Y2Mo3O12 [Pba2], F on O's site, site 4c at 0.18 0.37 0.64 by DFT-HSE06 → donor level (0/+) above Ev 4.07 eV, donor level (0/+) below Ec 0.96 eV
m-hafnium dioxide, Sr(Hf)-La(Hf) complex by DFT-r2SCAN (remark: the host may rearrange around La_Hf–Sr_Hf(0); the host may rearrange around La_Hf–Sr_Hf(-1)) → acceptor level (-/0) above Ev 0.26 eV
hexagonal La₃AgSiS₇ [P6₃], V(La) by r2SCAN with HSE06 band edges (remark: further charges may be stable) → transition level (+/3+) above Ev 0.28 eV, transition level (+/3+) below Ec 2.52 eV, transition level (2-/+) above Ev 0.93 eV, transition level (2-/+) below Ec 1.87 eV, triple acceptor level (3-/2-) above Ev 1.29 eV, triple acceptor level (3-/2-) below Ec 1.51 eV
Ca4MgSi2N6 [Fddd], N vacancy, site 16f at 0.12 0.49 0.12 by DFT-HSE06 → acceptor level (-/0) above Ev 3.36 eV, acceptor level (-/0) below Ec 0.29 eV